DFT results

BiIn₂SbTe₆ (Pm) was studied in rVV10, where its cell volume V (Z = 1) equals 339.0 Å³ and its volume per atom equals 33.90 Å³.
Within r²SCAN, LuSc₂Ni₃Pb₃ (Amm2) is found to have a unit-cell volume (18 atoms) of 340.6 Å³.
Cr8Mn (I4/mmm) was studied in r²SCAN, where its unit cell volume equals 236.3 Å³ and its number of formula units Z equals 2.
Within r2SCANh, germanium arsenide (C2/m) is found to have a volume of the conventional unit cell (Z = 16) of 832.0 Å³ and a volume per atom of 26.00 Å³.